Calculated properties

| Compound | Space group | Theory | Remark | Enthalpy of mixing ΔH_mix from the P4mm end members Pd2Ni2GeTi and Pt2Ni2GeTi [meV atom⁻¹] |
|---|---|---|---|---|
| PdPt3Ni4Ge2Ti2 | I4mm | MACE-MPA-0 (machine-learned potential) | doubtful: the cell and its end members may not have kept one structure | -18.24 |